{"formula": "TlCdVCl6", "sg": "#15", "xc": "r2SCAN+U+rVV10", "magnitude of e²qQ/h at the V site [MHz]": 8.57, "highest V NQR frequency [MHz]": 1.74}
{"formula": "EuIr2P2", "sg": "#154", "xc": "r2SCAN", "band gap pressure coefficient [meV/GPa]": 3.4, "computed band gap volume deformation potential [eV]": -0.51, "computed a_V (lowest direct gap) [eV]": -0.60, "fractional change in magnetic moment per fractional change in volume": 0.00, "inverse volume compressibility [GPa]": 149}
{"formula": "SrPdAg4", "sg": "#187", "xc": "r2SCAN", "magnitude of e²qQ/h at the Pd site [MHz]": 96.9, "highest Pd NQR frequency [MHz]": 29.1}
{"formula": "Ta2Ni/Ge (001) stack", "xc": "r2SCAN with HSE06 band edges", "remark": "this method failed its lab check", "n-type Schottky barrier [eV]": 0.59, "p-type Schottky barrier [eV]": 0.06}
{"formula": "(110)-oriented FrK2As surface", "sg": "#225", "case": "5.9 Å slab", "xc": "PBEsol", "surface ionization potential [eV]": 2.0}
{"formula": "Th2N2Te", "sg": "I4/mmm", "xc": "r2SCAN", "electron Fröhlich coupling constant": 1.36, "electron polaron binding energy [meV]": 52, "conduction-band polaron mass [m_0]": 0.76, "Fröhlich coupling constant α for holes": 1.38, "h⁺ polaron binding energy [meV]": 53, "polaron-renormalized hole effective mass [m_0]": 0.67}
{"formula": "orthorhombic BaI2", "sg": "#62", "xc": "r2SCAN+rVV10", "density of states effective mass for electrons [m_0]": 0.56, "N_c at 300 K [cm^-3]": 1.1e+19, "gap to the next-higher conduction band [eV]": 0.44, "hole eff. mass [m_0]": 1.6, "hole density-of-states effective mass [m_0]": 4.7, "300 K effective density of valence-band states N_V [cm^-3]": 2.6e+20}
{"formula": "KGe2H3O5", "sg": "#1", "xc": "MACE-MPA-0 (machine-learned potential)", "lowest zone-center optical phonon frequency (negative if imaginary) [cm⁻¹]": 66.22}
{"formula": "Ca3Mg4Rh4", "sg": "Immm", "xc": "r2SCAN", "enthalpy of formation [eV atom⁻¹]": -0.3}
{"formula": "elpasolite Cs2LiGdBr6", "xc": "r2SCAN+rVV10", "T_CW [K]": -0.62}
{"formula": "Ba4Ag5Au2", "sg": "#10", "xc": "r2SCAN", "enthalpy of formation [eV atom⁻¹]": -0.4}
{"formula": "NaBeBi", "sg": "#194", "xc": "PBEsol", "remark": "doubtful: two programs disagree under PBEsol", "c-axis κ_lat at 300 K [W m⁻¹ K⁻¹]": 0.929}
{"formula": "SrYZn4", "sg": "P6/mmm", "xc": "r2SCAN", "B_0 [GPa]": 52}
{"formula": "Pt (111) [Fm-3m]/Bi2Te2S (0001) [R-3m]", "xc": "r2SCAN+rVV10", "remark": "this method failed a lab check: work of separation", "ideal work of separation [J/m²]": 1.38}
{"formula": "amorphous La2O3", "case": "interstitial Au", "xc": "HSE06", "remark": "this method missed its lab check; a learned potential made the glass; often inside a band", "σ of the vertical level E − E_V over sites, q = +2 → +3 [eV]": 0.70}
{"formula": "BAs", "sg": "#216", "case": "aluminum hopping between interstitial positions, zinc-blende, 3+ charge state", "xc": "HSE06", "migration barrier for 3D percolation [eV]": 2.16}